First-principles data

orthorhombic LiSrCu (Pnma, orthorhombic); r²SCAN; magnetization M: 0.00 μB/atom